Calculations on Ta4FeP in P4/mcc with r2SCAN meta-GGA yield a vibrational free energy (50 K) of 32 meV/atom, a vibrational free energy (100 K) of 28 meV/atom, a vibrational free energy (200 K) of 9 meV/atom, a vibrational free energy (298 K) of -20 meV/atom, a vibrational free energy (600 K) of -153 meV/atom and a vibrational free energy (1000 K) of -388 meV/atom.